First-principles data

| formula | space group | case | functional | remark | result |
|---|---|---|---|---|---|
| MgScGaO4 | #74 | zinc replacing scandium | HSE06 | further charges may be stable | (0/−) defect level above the top of the valence band 0.87 eV; (0/−) defect level below the bottom of the conduction band 3.91 eV |
| ordered Ir2ZnSn0.5Ge0.5 | #123 | - | r2SCAN | - | theoretical energy gap 0.00 eV |
| BaGa(BO3)F2 | #176 | nitrogen replacing oxygen | r²SCAN with HSE06 band edges | further charges may be stable | zero-phonon energy for electron capture at a centre of charge 0 4.02 eV; Franck-Condon shift dFC for capture of an electron by a center of charge 0 1.50 eV; mean phonon energy ħω for electron capture at q = 0 80 meV; lower limit on the Huang–Rhys factor for electron capture by a center of charge 0 18.8; configuration-coordinate crossing-point barrier for electron capture by the 0 charge state 1.06 eV; peak photon energy emitted if electron capture by the 0 charge state is radiative 2.52 eV |
| In2O3 | #12 | keeping the Sc2O3 lattice | r2SCAN | - | harmonic mean of the directional hole effective masses 1.167 mₑ |
| BaNi2Si | Pmmn | - | r2SCAN | - | CIE L* 78; CIELAB a* -3; CIELAB b* 9; chroma (C*ab) 10 |
| LuFe2O4 | #6 | - | r²SCAN+U | - | effective mass of holes in the a direction 2.2 mₑ; effective hole mass parallel to b 31 mₑ |
| B2O3-II | - | - | derived from r²SCAN and from diffusion Monte Carlo on cohesion (with LDA's fixed nodes) | - | E_coh/V (DMC) 0.899 eV/Å³ |
| maleevite (BaSi2B2O8) | - | - | r2SCAN | - | C44 71.4 GPa; C55 55.9 GPa; C66 63.1 GPa |
| Fdd2 Au2O3(010) on Fd-3m Si(110) | - | - | r²SCAN+rVV10 | - | work of separation per unit area 4.40 J/m2; minimum interfacial distance 1.69 Å; interface dipole 0.830 eV |
| HfTiCu | #107 | - | RPA@r²SCAN | - | formation energy from the elements -0.11 eV/atom |
| Mg6PtCu5 | Cmmm | - | r2SCAN | - | formation energy from the elements -0.21 eV/atom |
| ordered Sc2Hf0.5Ti0.5Ir3 | #12 | +1% (100) biaxial strain, out-of-plane dimension fixed | HSE06 | - | density of states within about 0.4 eV of the Fermi energy 0.258 states/eV per atom; E(ε) − E(0) 4.633 meV/atom; average of the two in-plane principal stresses (tension taken as positive) 4.500 GPa |
| a-Si22.7Y9.9Al2.8O64.5 | - | - | r2SCAN | a learned potential made the glass | ε(0) 7.86 |
| ordered Bi2Te0.5S2.5 | #11 | - | r²SCAN+rVV10 | - | theoretical smallest direct gap 0.81 eV |
| Zr7PS12 | #148 | - | r2SCAN | - | small-sphere absorption in water over the 400–700 nm range 9.6 μm²/μm³; small-sphere absorption in water over the 700–1350 nm range 1.9 μm²/μm³ |
| Gd2AgAl3 | R-3m | - | r2SCAN | - | partial DOS of Gd 5d states at EF per eV and Gd atom 0.81; partial DOS of Gd 4f states at EF per eV and Gd atom 0.036; partial DOS of Ag 4d states at EF per eV and Ag atom 0.069; partial DOS of Al 3p states at EF per eV and Al atom 0.25 |
| Ba8PdGa2 | #12 | - | r²SCAN+rVV10 | - | formation energy from the elements -0.27 eV/atom |
| trigonal V6C5 | - | evaluated at temperature T = 300 K | r2SCAN | - | cutoff frequency for 50% of the phonon heat transport 130 cm⁻¹; cutoff frequency for 90% of the phonon heat transport 196 cm⁻¹ |
| BaRhZn3 | #221 | - | r2SCAN | - | volume per atom 23.0 Å3/atom |
| Nb6RhGa | #200 | - | r2SCAN | - | formation energy from the elements -0.29 eV/atom |
| CaAu | #63 | - | r2SCAN | - | CIE L* 73; CIELAB a* 14; CIELAB b* 6; chroma (C*ab) 15 |
| Ti2AlC(0001)/CaZrO3(100) interface | - | - | r²SCAN+rVV10 with HSE06 band edges | this method failed a lab check: a barrier's change between two metals on one substrate | barrier height ΦBn 0.71 eV; barrier height ΦBp 4.92 eV |
| Y4Rh7Sn6 | #229 | - | r2SCAN | - | Eliashberg coupling constant λ 0.34; share of the total EPC constant due to the three lowest-frequency phonon branches 8 %; superconducting transition temperature 0.00 K; anisotropic Tc 0.00 K; phonon-enhanced Sommerfeld coefficient 29 mJ/(K² mol of formula units); N(EF) for both spins 0.53 per eV per atom |
| Li2CoAgH6 | P-3m1 | - | r2SCAN | - | mean Bader effective charge QB of Li 0.90 e; mean Bader effective charge QB of Co 0.25 e; mean Bader effective charge QB of Ag 0.28 e; mean Bader effective charge QB of H -0.39 e |
| AgGeP | #160 | - | r2SCAN | - | theoretical energy gap 0.94 eV |
| MgHfSb (001) surface | #139 | - | r2SCAN | - | E_surf 0.55 J/m2 |
| Ta2Ga | I4/mcm | - | r2SCAN | - | DOS at EF with SOC 0.51 per eV per atom |
| ordered SrZr0.5Ti0.5O3 | #12 | under biaxial strain of -0.8% in the (001) plane | PBE0 | - | theoretical energy gap 4.95 eV |
| CaLa3Zn3 | #65 | - | r2SCAN | - | main component Vzz of the EFG tensor at Ca -2.33 ×10²¹ V/m²; η of the EFG at Ca 0.39; absolute value of the nuclear quadrupole coupling constant of calcium 2.30 MHz; highest NQR transition frequency for Ca 0.485 MHz |
| LaAuGa3 | I4mm | - | PBEsol | - | density of states within about 0.2 eV of the Fermi energy 0.280 states/eV per atom; Drude plasma energy ħω_p averaged over directions 4.144 eV; in-plane Drude plasma frequency 4.235 eV; bare c-axis plasma frequency ωp,c 3.957 eV; ρ0λ averaged over transport directions 21.27 10⁻¹⁶ Ω m²; (ρλ)_ab 20.29 10⁻¹⁶ Ω m² |
| BaPt2GaSn | P4/nmm | - | r2SCAN | - | main component Vzz of the EFG tensor at Ba -2.91 ×10²¹ V/m²; η of the EFG at Ba 0.00; absolute value of the nuclear quadrupole coupling constant of barium 16.6 MHz; highest NQR transition frequency for Ba 8.30 MHz; main component Vzz of the EFG tensor at Ga 3.88 ×10²¹ V/m²; η of the EFG at Ga 0.00 |
| Hg2BeTe3 | #36 | tellurium-on-mercury antisite defect | r²SCAN+rVV10 with HSE06 band edges | further charges may be stable | E_ZPL (hole capture, initial charge -2) 0.86 eV; Franck-Condon shift dFC for capture of a hole by a center of charge -2 0.28 eV; mean energy of the phonons coupled to hole capture by a centre of charge -2 14 meV; lower limit on the Huang–Rhys factor for hole capture by a center of charge -2 19.7; classical barrier ΔEb for non-radiative hole capture in the -2 charge state 0.29 eV; PL peak position for radiative hole capture by the -2 charge state 0.58 eV |